crystal & symmetry & system & functional & remark & result \\
\hline
Ga6AlAsSb6 & No. 44 & under uniaxial strain of +0.5% in the [100] direction & HISS+SOC & - & volume 28 Å³/atom \\
Nb3Cl8 & No. 164 & - & r2SCAN+rVV10 & - & net magnetic moment 0.0 μB/atom \\
TaRuPd2 & No. 123 & - & DFT-r2SCAN & - & interband ε2 (0.5 eV) 28; interband ε2 (0.75 eV) 32; interband ε2 (1 eV) 36; interband ε2 (1.25 eV) 31; interband ε2 (1.5 eV) 34; interband ε2 (2 eV) 42 \\
Mn7Ru3 & P21 & - & DFT-r2SCAN & - & shear modulus 69 GPa; Young's modulus 176 GPa \\
ZrCd & P4/nmm & - & DFT-r2SCAN & - & resistivity times mean free path along worst axis 22.3 ×10⁻¹⁶ Ω m² \\
AgAu2Zn4 & No. 11 & - & DFT-r2SCAN & - & mean Bader basin volume (Ag) 16.9 Å³; mean Bader basin volume (Au) 20.6 Å³; mean Bader basin volume (Zn) 13.3 Å³ \\
Ba2PmPaS6 & No. 14 & - & r2SCAN+rVV10 & - & field gradient Vzz (Ba) -4.86 ×10²¹ V/m²; field gradient's asymmetry (Ba) 0.06; quadrupole coupling size (Ba) 27.7 MHz; highest NQR line (Ba) 13.9 MHz; field gradient Vzz (Pa) 3.50 ×10²¹ V/m²; field gradient's asymmetry (Pa) 0.84 \\
Na3Pu2SbTe6 & No. 12 & - & r2SCAN+rVV10 & - & net magnetic moment 0.0 μB/atom \\
B20 RuGe & No. 198 & under uniaxial strain of -3% in the [001] direction & DFT-PBEsol & without LO-TO splitting & highest zone-center phonon frequency 305 cm-1 \\
CaMnO2Cl & No. 12 & - & r2SCAN+U & - & formation energy -2.5 eV/atom \\
NaAgMgSiO4 & No. 7 & - & DFT-r2SCAN & - & volume 13 Å³/atom \\
BaPd2GeAs & No. 139 & Ge_As^0, vs. pure elements, 30 atoms/cell & r2SCAN-L & doubtful: it includes the strain energy of another functional's geometry & formation energy 0.5 eV \\
Hf4FeCo2 & R-3m & - & DFT-r2SCAN & - & states at the Fermi level per eV per atom of its element (Hf 5d) 0.56; states at the Fermi level per eV per atom of its element (Fe 3d) 0.37; states at the Fermi level per eV per atom of its element (Co 3d) 0.39 \\
Sr2NpMoO6 & P21/c & - & r2SCAN+U & - & energy above hull 0.0 meV/atom; density 7.03 g/cm³; formation energy with spin-orbit coupling -3.097 eV/atom \\
RbGeCl2F & No. 11 & - & r2SCAN+rVV10 shifted to the HSE06 gap & - & onset of direct absorption at 1 per μm 5.31 eV; computed onset above band gap 0.02 eV; onset of direct absorption at 10 per μm 5.46 eV; direct absorption at 589 nm 0.00 per μm; efficiency of an ideal solar cell 0.5 μm thick by direct absorption 0.0 % \\
La2NTeF & I-4m2 & - & DFT-r2SCAN & - & electron Frohlich coupling 2.24; electron polaron binding 77 meV; mean longitudinal polar phonon 33 meV \\
MgFeO3 & No. 148 & - & r2SCAN+U shifted to the HSE06 gap & - & refractive index at 589 nm (across c) 3.78; refractive index at 589 nm (along c) 3.10 \\
La2TiRh3Ge4 & No. 115 & - & DFT-r2SCAN & - & reflectance (450 nm) 43 %; reflectance (550 nm) 47 %; reflectance (633 nm) 53 %; reflectance (650 nm) 54 % \\
As2Se3 & No. 164 & hole carriers & r2SCAN + SOC & The undoped crystal's own electrons and holes change the coefficient by 10 μV/K or more up to 10¹⁸ per cm³ at 600 K and up to 10¹⁹ at 900 K, and the second set's often at heavier doping and lower temperature too. Those values, of which some even have their sign reversed, hang on the gap, and on giving electrons and holes the same relaxation time. r2SCAN usually makes a gap too narrow. HSE06 gives these bands a gap of 0.83 eV & highest power factor over relaxation time (300 K) 28 ×10¹⁰ W/(m K² s); highest power factor over relaxation time (600 K) 71 ×10¹⁰ W/(m K² s); highest power factor over relaxation time (900 K) 100 ×10¹⁰ W/(m K² s) \\
ScRe2/ZnO(10-10) interface & - & - & r2SCAN with HSE06 band edges & this method failed its lab check & electron barrier -0.15 eV; hole barrier 2.65 eV \\
Ba3NiO4 & R-3c & +2.4% uniaxial strain along [11-20], other dimensions held & DFT-r2SCAN & - & lowest optical phonon at the zone centre (negative if imaginary) -508.6 cm⁻¹ \\
CS2 & No. 205 & - & HSE06+BSE & - & binding energy of the lowest direct exciton 3.309 eV \\
TiRu6P4 & No. 187 & - & AM05 & - & volume 13 Å³/atom \\
Zr3Au2Zn4 & C2/m & - & DFT-r2SCAN & - & resistivity times mean free path along worst axis 20.8 ×10⁻¹⁶ Ω m²; spin polarisation of current 5 % \\